DFT (r2SCAN) run on Ga4Ir5Sc in P4/mmm, #123 finished: rigidity modulus = 87.7 GPa, Young's modulus (Y) = 233 GPa, Poisson ratio (ν) = 0.33, volumetric mass density = 14.8 g cm⁻³, bulk modulus B = 228 GPa, universal anisotropy factor AU = 0.19
hybrid DFT (HSE06) run on melt-quenched amorphous Si–O (33.3 at.% Si and 66.7 at.% O), Ti interstitial (Ti_i), ⟨…⟩ over sites (remark: this method failed its lab check; a learned potential made the glass; HSE06 spreads holes too much in silica) finished: trap level Et − Ev (+1/+2) = 4.18 eV, trap depth Ec − Et (+1/+2) = 3.32 eV, trap level Et − Ev (0/+1) = 4.87 eV, trap depth Ec − Et (0/+1) = 2.62 eV, trap level Et − Ev (0/+2) = 4.52 eV, trap depth Ec − Et (0/+2) = 2.97 eV
r2SCAN+U run on CuNOF4 in Cc finished: rigidity modulus = 20 GPa, Young's modulus (Y) = 52 GPa
DFT (r2SCAN) run on Sn4PtLa2 in Amm2, #38 finished: La 5d partial density of states at the Fermi level per eV per La atom = 0.48, La 4f partial density of states at the Fermi level per eV per La atom = 0.088, Pt 5d partial density of states at the Fermi level per eV per Pt atom = 0.22, Sn 5s partial density of states at the Fermi level per eV per Sn atom = 0.037, Sn 5p partial density of states at the Fermi level per eV per Sn atom = 0.28
DFT (r2SCAN) run on LaCrOS2 in Pnma finished: theoretical hydrostatic deformation potential of the lowest direct gap (dE/d ln V) = 3.66 eV, d ln M/d ln V = 0.30, bulk modulus B = 97.1 GPa
r2SCAN+rVV10 run on Cs2S3 (dicesium trisulfide) in Cmc2_1, #36 finished: energy spacing of the two uppermost valence bands = 0.00 eV
r2SCAN+U run on Ta2Mn2Ba6Na2O17 in P-3m1, #164 finished: hole effective mass mh* in the (001) plane = 4.9 mₑ, effective hole mass along the crystallographic c axis = 8.7 mₑ
DFT (LDA) run on Zr6CO2 in P-31m, #162 finished: theoretical band-gap energy = 0.00 eV
DFT (r2SCAN) run on Tc2NbZr in P4/mmm, #123 finished: unscreened plasma frequency = 6.53 eV, √⟨v_F²⟩ = 6.07 ×10⁵ m/s, ρ0λ product = 8.51 ×10⁻¹⁶ Ω m², smallest principal plasma frequency = 6.46 eV, highest plasma frequency ωp in any direction = 6.57 eV, resistivity scaling figure of merit ρλ for the best axis = 8.34 ×10⁻¹⁶ Ω m²
DFT (r2SCAN) run on La5N4F(001) surface in Immm, #71, outermost layer half a plane of LaF, subsurface N finished: work function φ = 2.10 eV
r2SCAN+rVV10 run on Ga3KBr8 in C2/m, #12 finished: energy spacing of the two uppermost valence bands = 0.43 eV
r2SCAN+U run on VPdF6 in P-1, #2 finished: ⟨μ_spin(Pd)⟩ including induced moments = 2 μB, ⟨μ_spin(V)⟩ including induced moments = 1 μB
r2SCAN+rVV10 run on ThTe2O6 in Pbcn, #60 finished: magnetization M = 0.00 μB per atom
DFT (r2SCAN) run on Ga2Pd4LaCa in P-6m2, #187 finished: absolute value of eQV_zz/h at the lanthanum nucleus = 57.2 MHz, frequency of the uppermost La NQR line = 12.2 MHz, gallium electric field gradient (Vzz) = 10.3 ×10²¹ V/m², ηQ(Ga) = 0.00, absolute value of eQV_zz/h at the gallium nucleus = 42.4 MHz, frequency of the uppermost Ga NQR line = 21.2 MHz
hybrid DFT (HSE06) run on PaNi2K3O6 in C2/m, #12 finished: highest Ni on-site moment magnitude within atom-centered spheres = 1.72 μB
r2SCAN+rVV10 run on melt-quenched amorphous SiAlOxNy (Si:Al = 79:21, O:N = 40:60) (remark: a learned potential made the glass) finished: Cahill–Pohl κ_min at 300 K = 1.5 W/m·K, Cahill-Pohl minimum thermal conductivity at high temperature = 2.1 W/m·K, longitudinal acoustic (LA) sound velocity vLA = 8.80 km/s, shear sound velocity = 5.11 km/s
r2SCAN+rVV10 run on RhAuGe2S6 in Pc, #7 finished: decomposition energy (negative if stable) = 40 meV atom⁻¹
RPBE run on NaSi3BO8 in P-1 finished: C33 = 100 GPa, C44 = 54.5 GPa, C66 = 33.1 GPa
DFT (r2SCAN) run on AgNiY3 in C2/m, #12 finished: magnetization M = 0.13 μB per atom
AM05 run on TiOF2 in P4/mmm finished: volume = 14.0 Å³/atom
r2SCAN+rVV10 run on Y8Ge3AsTe4 in R-3m, #166 finished: absolute value of eQV_zz/h at the arsenic nucleus = 8.51 MHz, frequency of the uppermost As NQR line = 4.26 MHz
r2SCAN+rVV10 with HSE06 band edges run on CdZnTe2 in I-42d, Li on Cd's site finished: trap level Et − Ev (−1/0) = 0.05 eV, trap depth Ec − Et (−1/0) = 1.83 eV
hybrid DFT (HSE06) run on InGa3P2Sb2 in Pm, -1.5% uniaxial strain along [100] finished: wavenumber of the lowest-lying optical phonon at the Brillouin zone centre (negative if imaginary) = 22.75 cm^-1
hybrid DFT (HSE06) run on Pa(PO4)F2 in Pmmn finished: theoretical direct band gap = 5.21 eV, theoretical Eg^SOC = 5.11 eV, theoretical smallest direct gap including spin–orbit coupling (SOC) = 5.11 eV